DFT results

BeZnSe2 (No. 1); hybrid DFT (HSE06); calculated energy gap 3.5 eV
La2InSn8 (No. 123); DFT (r2SCAN); optical dielectric constant (real part, 633 nm) -15; Im(ε) at 633 nm 24
SrZrTeO6 (No. 149); G0W0+BSE; binding energy Eb of the lowest-energy direct exciton 0.931 eV; BSE refractive index at 589 nm 1.894
Rh3IrZn2 (No. 123); DFT (r2SCAN); interband imaginary permittivity ε″ at 0.5 eV 134; interband imaginary permittivity ε″ at 0.75 eV 76; interband imaginary permittivity ε″ at 1 eV 61; interband imaginary permittivity ε″ at 1.25 eV 53; interband imaginary permittivity ε″ at 1.5 eV 39; interband imaginary permittivity ε″ at 2 eV 29
K2NaLiPbO4 (Cm); DFT (PBEsol); effective mass of electrons 0.40 m_0
SrLa2Bi2 (No. 127); r2SCAN+rVV10; V/N 35 Å^3/atom
monoclinic ZrO2 (P21/c), Mg on Zr's site next to Nb on Zr's site; DFT (r2SCAN); metastable transition level ε(−/0) measured from the VBM 0.20 eV
La2PtAl3 (P63/mmc); DFT (r2SCAN); bulk modulus B0 84 GPa
Zn3InAlSe6 (No. 146), hole carriers; HSE06 + SOC; peak τ-scaled power factor σS²/τ at 300 K under the constraint abs(S) ≥ 100 μV K⁻¹ 5.1 ×10¹⁰ W/(m K² s)
BaAuGa (No. 62); MS-PBEl; electronic density of states near the Fermi level (within about 0.4 eV) 0.510 states/eV per atom
SrLaPt2Zn2 (No. 164); DFT (r2SCAN); R(450 nm) 45 %; R(550 nm) 53 %; R(633 nm) 61 %; R(650 nm) 61 %
MgNiO2 (No. 123), temperature: 300; Boltzmann equation in PET-OMat, on a structure that the potential relaxed and DFT didn't; average phonon broadening relative to mode frequency at 300 K from the BTE with a machine-learning force field 1.70 %; κC/(κP + κC) at 300 K (phonon BTE, ML potential) 0.97 %; fractional four-phonon scattering rate Γ4/Γ_tot of heat-carrying phonons at 300 K from the Boltzmann transport equation (BTE) using an ML interatomic potential 7.7 %; Λ at κ_cum/κL = 0.5 (MLP-based phonon BTE, 300 K) 222.9 nm